First-principles data

GGA-PBEsol run on cubic Ga₂NY₆ (#225) finished: unit cell volume = 832.8 Å³, number of atoms in the cell = 36
MACE-MPA-0 (machine-learned potential) run on cubic Ag₂HfZn (#225) finished: volume of the conventional unit cell = 285.3 Å³, number of formula units Z = 4, volume per atom = 17.83 Å³
r2SCAN+rVV10 run on β-NaFeO2-type InLiSe₂ finished: unit cell volume = 414.9 Å³, number of atoms in the cell = 16
r²SCAN run on monoclinic F₂OTi (#5) finished: unit cell volume (16 atoms) = 208.8 Å³
r²SCAN run on Ba2SrMnO6 (Fm-3m) finished: unit cell volume (40 atoms) = 602.9 Å³
SevenNet-l3i5 (machine-learned potential) run on rhombohedral InO₃Sc (#167) finished: volume of the unit cell (hexagonal axes, 30 atoms) = 382.8 Å³
GGA-PBEsol run on RbCuCl2 (C2/m) finished: unit-cell volume = 316.8 Å³, number of atoms in the cell = 8
r²SCAN run on tetragonal Ca₃Ga₂O₁₂SiSn₂ (#142) finished: unit cell volume = 1941 Å³, number of atoms in the cell = 160
PBE+D3(BJ) run on trigonal S₂Ti (#164) finished: unit cell volume (3 atoms) = 53.75 Å³
PET-OMAD-S (machine-learned potential) run on chalcopyrite As₂MgSi finished: unit-cell volume = 374.0 Å³, number of atoms in the cell = 16
vdW-DF-C09 run on tetragonal GaSb (#136) finished: volume of the conventional unit cell = 248.1 Å³, number of atoms in the cell = 8
GGA-PBE run on hexagonal Ga₂Th (#191) finished: cell volume V (3 atoms) = 67.23 Å³